* AlP0.4375As0.5625/Al0.8125Ga0.1875As0.5625P0.4375 heterojunction, coherently strained to (001)-oriented GaAs: HSE06 + spin-orbit coupling ΔEc (Al0.8125Ga0.1875As0.5625P0.4375 relative to AlP0.4375As0.5625) 0.096 eV, ΔEv (AlP0.4375As0.5625 relative to Al0.8125Ga0.1875As0.5625P0.4375) -0.115 eV, calculated band gap Eg of AlP0.4375As0.5625 1.914 eV, calculated band gap Eg of Al0.8125Ga0.1875As0.5625P0.4375 1.895 eV
* InP0.3125As0.6875/Ga0.1875In0.8125As heterojunction, coherently strained to (110)-oriented InP0.3125As0.6875: HSE06 + spin-orbit coupling ΔEc (Ga0.1875In0.8125As relative to InP0.3125As0.6875) -0.128 eV, ΔEv (InP0.3125As0.6875 relative to Ga0.1875In0.8125As) -0.120 eV, calculated band gap Eg of InP0.3125As0.6875 0.606 eV, calculated band gap Eg of Ga0.1875In0.8125As 0.358 eV
* Ge0.75Si0.25/Ge0.21875Si0.78125 heterojunction, coherently strained to (001)-oriented Si0.875Ge0.125: HSE06 + spin-orbit coupling ΔEc (Ge0.21875Si0.78125 relative to Ge0.75Si0.25) -0.207 eV, ΔEv (Ge0.75Si0.25 relative to Ge0.21875Si0.78125) 0.555 eV, calculated band gap Eg of Ge0.75Si0.25 0.668 eV, calculated band gap Eg of Ge0.21875Si0.78125 1.02 eV
* Al0.5625Ga0.4375As0.0625Sb0.9375/GaSb0.8125As0.1875 heterojunction, coherently strained to (001)-oriented InAs: HSE06 + spin-orbit coupling ΔEc (GaSb0.8125As0.1875 relative to Al0.5625Ga0.4375As0.0625Sb0.9375) -0.612 eV, ΔEv (Al0.5625Ga0.4375As0.0625Sb0.9375 relative to GaSb0.8125As0.1875) -0.223 eV, calculated band gap Eg of Al0.5625Ga0.4375As0.0625Sb0.9375 1.256 eV, calculated band gap Eg of GaSb0.8125As0.1875 0.422 eV
* gallium antimonide/AlSb0.6875As0.3125 heterojunction, coherently strained to (001)-oriented In0.125Al0.875Sb: HSE06 + spin-orbit coupling ΔEc (AlSb0.6875As0.3125 relative to GaSb) 0.321 eV, ΔEv (GaSb relative to AlSb0.6875As0.3125) 0.501 eV, calculated band gap Eg of GaSb 0.369 eV, calculated band gap Eg of AlSb0.6875As0.3125 1.19 eV
* lanthanum scandate/bismuth scandate heterojunction, coherently strained to (001)-oriented LaScO3: a dielectric-dependent hybrid + spin-orbit coupling (remark: this method failed a lab check: barrier for electrons) ΔEc (BiScO3 relative to LaScO3) -1.826 eV
* Mg0.9375Zn0.0625Te/Mg0.6875Zn0.3125Te heterojunction, coherently strained to (001)-oriented Mg0.6875Zn0.3125Te: HSE06 + spin-orbit coupling ΔEc (Mg0.6875Zn0.3125Te relative to Mg0.9375Zn0.0625Te) -0.185 eV, ΔEv (Mg0.9375Zn0.0625Te relative to Mg0.6875Zn0.3125Te) -0.179 eV, calculated band gap Eg of Mg0.9375Zn0.0625Te 2.909 eV, calculated band gap Eg of Mg0.6875Zn0.3125Te 2.545 eV
* Al0.375In0.625Sb/Al0.5625In0.4375Sb heterojunction, coherently strained to (001)-oriented Al0.375In0.625Sb: HSE06 + spin-orbit coupling ΔEc (Al0.5625In0.4375Sb relative to Al0.375In0.625Sb) 0.197 eV, ΔEv (Al0.375In0.625Sb relative to Al0.5625In0.4375Sb) 0.049 eV, calculated band gap Eg of Al0.375In0.625Sb 0.759 eV, calculated band gap Eg of Al0.5625In0.4375Sb 1.005 eV
* GaSb/AlSb on InAs0.9375Sb0.0625(110): HSE06 + spin-orbit coupling ΔEc (AlSb relative to GaSb) 0.442 eV, ΔEv (GaSb relative to AlSb) 0.427 eV, calculated band gap Eg of GaSb 0.576 eV, calculated band gap Eg of AlSb 1.44 eV [lab value: the interface of GaSb with AlSb: conduction band offset 0.487 eV (AlSb's edge is the higher, 300 K), valence band offset 0.4 eV (GaSb's edge is the higher, 300 K)]
* β-Ga2O3/β-Al1.25In0.25Ga0.5O3 heterojunction, coherently strained to (−201)-oriented β-Ga2O3: a dielectric-dependent hybrid + spin-orbit coupling ΔEc (β-Al1.25In0.25Ga0.5O3 relative to β-Ga2O3) 0.778 eV, calculated band gap Eg of β-Ga2O3 5.05 eV, calculated band gap Eg of β-Al1.25In0.25Ga0.5O3 5.96 eV
* InSb0.5625P0.4375/Al0.5625In0.4375Sb heterojunction, coherently strained to (001)-oriented InAs0.5625Sb0.4375: HSE06 + spin-orbit coupling ΔEc (Al0.5625In0.4375Sb relative to InSb0.5625P0.4375) 0.870 eV, ΔEv (InSb0.5625P0.4375 relative to Al0.5625In0.4375Sb) -0.058 eV, calculated band gap Eg of InSb0.5625P0.4375 0.328 eV, calculated band gap Eg of Al0.5625In0.4375Sb 1.140 eV
* Ge0.90625Si0.09375/zinc selenide heterojunction, coherently strained to (110)-oriented GaAs: HSE06 + spin-orbit coupling (remark: this method failed a lab check: barrier for electrons) ΔEc (ZnSe relative to Ge0.90625Si0.09375) 0.040 eV
* In0.4375Al0.5625As/In0.5625Ga0.4375As on InP(110): HSE06 + spin-orbit coupling ΔEc (In0.5625Ga0.4375As relative to In0.4375Al0.5625As) -0.592 eV, ΔEv (In0.4375Al0.5625As relative to In0.5625Ga0.4375As) -0.297 eV, calculated band gap Eg of In0.4375Al0.5625As 1.497 eV, calculated band gap Eg of In0.5625Ga0.4375As 0.608 eV
* Ga0.8125In0.1875P/In0.375Ga0.625As0.5625P0.4375 heterojunction, coherently strained to (110)-oriented GaAs: HSE06 + spin-orbit coupling ΔEc (In0.375Ga0.625As0.5625P0.4375 relative to Ga0.8125In0.1875P) -0.281 eV, ΔEv (Ga0.8125In0.1875P relative to In0.375Ga0.625As0.5625P0.4375) -0.302 eV, calculated band gap Eg of Ga0.8125In0.1875P 1.91 eV, calculated band gap Eg of In0.375Ga0.625As0.5625P0.4375 1.33 eV
* Zn0.375Mg0.625S0.8125Te0.1875/ZnTe0.0625Se0.9375 heterojunction, coherently strained to (001)-oriented GaAs: HSE06 + spin-orbit coupling ΔEc (ZnTe0.0625Se0.9375 relative to Zn0.375Mg0.625S0.8125Te0.1875) -0.331 eV, ΔEv (Zn0.375Mg0.625S0.8125Te0.1875 relative to ZnTe0.0625Se0.9375) -0.530 eV, calculated band gap Eg of Zn0.375Mg0.625S0.8125Te0.1875 3.040 eV, calculated band gap Eg of ZnTe0.0625Se0.9375 2.180 eV
* β-Al1.25Ga0.75O3/β-Al0.75In0.5Ga0.75O3 on β-Ga2O3(010): a dielectric-dependent hybrid + spin-orbit coupling ΔEc (β-Al0.75In0.5Ga0.75O3 relative to β-Al1.25Ga0.75O3) -1.30 eV, calculated band gap Eg of β-Al1.25Ga0.75O3 6.37 eV, calculated band gap Eg of β-Al0.75In0.5Ga0.75O3 4.96 eV
* GaSb/In0.5625Al0.4375As on In0.5625Al0.4375As(001): HSE06 + spin-orbit coupling ΔEc (In0.5625Al0.4375As relative to GaSb) -0.462 eV, ΔEv (GaSb relative to In0.5625Al0.4375As) 1.09 eV, calculated band gap Eg of GaSb 0.661 eV, calculated band gap Eg of In0.5625Al0.4375As 1.29 eV
* PbSnO3/K0.5Ag0.5Ta0.75Nb0.25O3 on PbSnO3(001): a dielectric-dependent hybrid + spin-orbit coupling (remark: this method failed a lab check: barrier for electrons) ΔEc (K0.5Ag0.5Ta0.75Nb0.25O3 relative to PbSnO3) -0.147 eV
* Zn0.6875Mg0.3125S0.625Te0.375/Cd0.0625Mg0.9375S0.8125Se0.1875 on Zn0.6875Cd0.3125Se(001): HSE06 + spin-orbit coupling ΔEc (Cd0.0625Mg0.9375S0.8125Se0.1875 relative to Zn0.6875Mg0.3125S0.625Te0.375) 0.177 eV, ΔEv (Zn0.6875Mg0.3125S0.625Te0.375 relative to Cd0.0625Mg0.9375S0.8125Se0.1875) 1.422 eV, calculated band gap Eg of Zn0.6875Mg0.3125S0.625Te0.375 2.266 eV, calculated band gap Eg of Cd0.0625Mg0.9375S0.8125Se0.1875 3.865 eV
* In0.0625Al0.75Ga0.1875Sb/gallium antimonide heterojunction, coherently strained to (001)-oriented GaSb: HSE06 + spin-orbit coupling ΔEc (GaSb relative to In0.0625Al0.75Ga0.1875Sb) -0.416 eV, ΔEv (In0.0625Al0.75Ga0.1875Sb relative to GaSb) -0.311 eV, calculated band gap Eg of In0.0625Al0.75Ga0.1875Sb 1.317 eV, calculated band gap Eg of GaSb 0.589 eV
* Pb0.5Ba0.5HfO3/Ba0.5Pb0.5Hf0.5Ti0.5O3 heterojunction, coherently strained to (001)-oriented BiIn0.75Lu0.25O3: a dielectric-dependent hybrid + spin-orbit coupling (remark: this method failed a lab check: barrier for electrons) ΔEc (Ba0.5Pb0.5Hf0.5Ti0.5O3 relative to Pb0.5Ba0.5HfO3) -0.897 eV
* In0.125Al0.875As0.4375Sb0.5625/AlSb0.5625As0.4375 heterojunction, coherently strained to (001)-oriented InP: HSE06 + spin-orbit coupling ΔEc (AlSb0.5625As0.4375 relative to In0.125Al0.875As0.4375Sb0.5625) -0.023 eV, ΔEv (In0.125Al0.875As0.4375Sb0.5625 relative to AlSb0.5625As0.4375) 0.100 eV, calculated band gap Eg of In0.125Al0.875As0.4375Sb0.5625 1.403 eV, calculated band gap Eg of AlSb0.5625As0.4375 1.480 eV
* K0.5Na0.5NbO3/La0.5Bi0.5Al0.75In0.25O3 on SrTiO3(001): a dielectric-dependent hybrid + spin-orbit coupling (remark: this method failed a lab check: barrier for electrons) ΔEc (La0.5Bi0.5Al0.75In0.25O3 relative to K0.5Na0.5NbO3) 1.554 eV
* ZnTe0.375S0.625/Zn0.3125Mg0.6875S0.75Se0.25 heterojunction, coherently strained to (001)-oriented ZnTe0.375S0.625: HSE06 + spin-orbit coupling ΔEc (Zn0.3125Mg0.6875S0.75Se0.25 relative to ZnTe0.375S0.625) 0.137 eV, ΔEv (ZnTe0.375S0.625 relative to Zn0.3125Mg0.6875S0.75Se0.25) 1.461 eV, calculated band gap Eg of ZnTe0.375S0.625 2.031 eV, calculated band gap Eg of Zn0.3125Mg0.6875S0.75Se0.25 3.629 eV